First-principles data

With r2SCAN meta-GGA, we obtain for Bi₅O₁₂Sb₂ (space group C2/m, monoclinic) a plasma frequency of 1.69 eV, a Fermi velocity v_F (rms) of 4.57 ×10⁵ m/s, a ρ_0 × λ of 80.0 ×10⁻¹⁶ Ω m², a lowest Drude plasma frequency of 0.86 eV, a ħω_p (max) of 2.52 eV and a best-axis ρλ of 37.6 ×10⁻¹⁶ Ω m². Calculations on Br₆NiRb₂ (space group Fm-3m, cubic) with r²SCAN+U+rVV10 yield a plasma frequency of 1.56 eV, a Fermi velocity v_F (rms) of 2.32 ×10⁵ m/s, a ρ_0 × λ of 50.5 ×10⁻¹⁶ Ω m² and a spin polarization of the current of 94 %.